{"compound": "Sn3Hf6SiO20", "space_group": "P2/c, #13", "system": "gap: G0W0", "method": "MPB, on r2SCAN with the gap of G0W0 from r2SCAN", "shortest wavelength with anomalous dispersion in a waveguide [nm]": 506}
{"compound": "orthorhombic GeS", "method": "r2SCAN+D4 with the gap of HSE06", "shortest wavelength with anomalous dispersion in a waveguide [nm]": 974}
{"compound": "Nb2LiO5", "space_group": "P1, #1", "method": "MPB, on r2SCAN with the gap of HSE06", "shortest wavelength with anomalous dispersion in a waveguide [nm]": 1548}